cesium osmium oxide (CsOs<sub>2</sub>O<sub>6</sub>) (space group Fd-3m, #227) / DFT (r2SCAN) / unit cell volume (72 atoms) 1048 Å³ / volume per atom 14.55 Å³
strontium nickel silicide (Sr<sub>2</sub>NiSi) (space group Cmcm, #63) / DFT (r2SCAN) / unit cell volume (16 atoms) 393.1 Å³
ScRuGe (space group P-62m) / PET-OMat-S (machine-learned potential) / unit cell volume (9 atoms) 147.6 Å³
β-TeO<sub>3</sub> / SG4 / unit cell volume (hexagonal axes) 280.7 Å³ / number of atoms in the cell 24
francium rubidium hafnium fluoride (FrRbHfF<sub>6</sub>) (space group P3m1, #156) / DFT (r2SCAN) / unit cell volume 172.3 Å³ / number of formula units Z 1 / volume per atom 19.15 Å³
MgSc2Se3 (space group Immm) / DFT (r2SCAN) / unit cell volume (Z = 2) 245.2 Å³ / volume per atom 20.43 Å³
AlSeI (space group P2<sub>1</sub>/m, #11) / r2SCAN+rVV10 / unit cell volume (6 atoms) 194.9 Å³
PrPdP (space group P63/mmc) / DFT (r2SCAN) / unit cell volume 123.4 Å³ / number of atoms in the cell 6
rubidium sodium iron fluoride (Rb<sub>2</sub>NaFeF<sub>5</sub>) (space group P4/mbm, #127) / PBE+U / unit cell volume (Z = 2) 356.2 Å³
PtPd (space group C2/m) / EAM (force field) / unit cell volume (8 atoms) 117.9 Å³
Zr-Ru-Rh compound Zr<sub>2</sub>RuRh (space group Fm-3m, #225) / SCAN / unit cell volume (Z = 4) 276.4 Å³
CoNi (space group Fd-3m) / DFT-PBEsol / unit cell volume 331.2 Å³ / number of atoms in the cell 32 / volume per atom 10.35 Å³
Ti-Ag compound Ti<sub>2</sub>Ag<sub>3</sub> (space group P4/nmm, #129) / DFT (r2SCAN) / unit cell volume 169.1 Å³ / number of atoms in the cell 10 / volume per atom 16.91 Å³
Tl<sub>3</sub>BiSbCl<sub>9</sub> (space group P3m1, #156) / DFT-PBE / unit cell volume 488.9 Å³ / number of formula units Z 1 / volume per atom 34.92 Å³
SnGeSi4N8 (space group I-4) / PET-OMat-S (machine-learned potential) / unit cell volume 306.2 Å³ / number of formula units Z 2 / volume per atom 10.94 Å³
K-Zn-Bi compound KZnBi (space group P6<sub>3</sub>/mmc, #194) / r2SCAN+rVV10 / unit cell volume (6 atoms) 195.8 Å³
cubic Laves phase Al2La (space group Fd-3m) / DFT-PBEsol / unit cell volume (Z = 8) 523.7 Å³ / volume per atom 21.82 Å³
Sm2Ni9Zn3 (space group C222) / DFT-PBE / unit cell volume 387.0 Å³ / number of formula units Z 2
nickel zinc oxide (NiZnO<sub>2</sub>) (space group Cm, #8) / DFT-PBEsol (remark: not the ground state) / unit cell volume 90.43 Å³ / number of formula units Z 2 / volume per atom 11.30 Å³
tantalum niobium molybdenum carbide (TaNbMo<sub>2</sub>C<sub>2</sub>) (space group P3m1, #156) / PET-OMat-S (machine-learned potential) / unit cell volume 80.03 Å³ / number of formula units Z 1 / volume per atom 13.34 Å³
Sr-Ca-Zn compound Sr<sub>2</sub>CaZn<sub>9</sub> (space group C2/m, #12) / DFT (r2SCAN) / unit cell volume (24 atoms) 472.2 Å³ / volume per atom 19.68 Å³
HgZnSTe (space group R3m, #160) / SevenNet-0 (machine-learned potential) / unit cell volume (hexagonal axes) 338.5 Å³ / number of formula units Z 3 / volume per atom 28.21 Å³
Zr2Si4CGe5 (space group P3m1) / PET-OMat-S (machine-learned potential) / unit cell volume 243.8 Å³ / number of formula units Z 1
platinum vanadium nickel germanide (Pt<sub>2</sub>VNiGe<sub>2</sub>) (space group P-4m2, #115) / DFT-PBEsol / unit cell volume 87.45 Å³ / number of atoms in the cell 6